Simulation summary

Formula	Space group	Method	C44 [GPa]	C55 [GPa]	C66 [GPa]
CuInTiSe3	Cmcm	r²SCAN	9.8	28.9	24.9